First-principles data

SnPb6GeSe8 (space group Cm, #8) / r2SCAN-L (remark: doubtful: it includes the strain energy of another functional's geometry) / mixing enthalpy with respect to C2/m Pb3GeSe4 and C2/m SnPb3Se4 0.469 meV/atom
manganese iron zinc nitride MnFe2ZnN (space group P4/mmm, #123), neutral Mn antisite on the Zn site, 30-atom supercell, elemental reference states / DFT-PBEsol / defect formation energy 1.22 eV
KAlGeO4 (space group P6_3, #173) / DFT-HSE06 / computed direct band gap 5.80 eV / computed band gap in the presence of spin-orbit coupling 5.70 eV
HfNbGaC (space group P-3m1) / DFT-PBEsol (remark: without LO-TO splitting) / highest Γ-point phonon frequency 637 1/cm
sphalerite (ZnS) / DFT-r2SCAN / computed E_gap 2.70 eV; vs observed: band gap 3.6 eV (sphalerite, at Γ)
In2VO5 (space group Pna21) / r2SCAN+U (remark: the magnetic order is undecided) / largest atomic magnetic moment 0.75 μ_B / net magnetization 0.12 T / energetic preference for ferromagnetism over the lowest-lying alternative ordering 1 meV per magnetic atom
rubidium manganese titanium sulfide RbMnTiS3 (space group P-1, #2) / DFT-HSE06 / computed direct band gap 1.85 eV
BaFe2OS2 (space group Pmmn), at 300 K / DFT-r2SCAN / intragranular κ_lat along the a axis (grain size 100 nm) 3.7 W/m·K / b-axis lattice thermal conductivity of a single 100 nm grain 2.4 W/m·K / intragranular κ_lat along the c axis (grain size 100 nm) 2.1 W/m·K
V6PtAl5 (space group Immm) / DFT-r2SCAN / V 3d projected DOS at the Fermi level (states/eV per V atom) 0.51 / Pt 5d projected DOS at the Fermi level (states/eV per Pt atom) 0.14 / Al 3p projected DOS at the Fermi level (states/eV per Al atom) 0.11
Hf4CN3 (space group P-3m1), (10-10) surface, 13.6 Å film / r2SCAN+SOC / electronic DOS in a window of about ±0.2 eV centered on the Fermi energy 0.259 states/eV per atom
CaSc3Se4 (space group P4/mmm) / DFT-r2SCAN / unscreened free-carrier plasma energy ħω_p 4.31 eV / smallest principal value of unscreened ħω_p 2.44 eV / ħω of the lowest plasmon 2.09 eV / photon-energy span of the clear window above the plasmon 1.01 eV / plasmonic figure of merit −ε′/ε″ at 633 nm 0.92 / fraction of incident sunlight absorbed by an opaque specimen 47 %
Mg2RhSn2 intermetallic (space group C2/m, #12) / DFT-r2SCAN / CIE L* 78 / CIELAB a* 0.00 / b* value 0.00 / chroma C* 1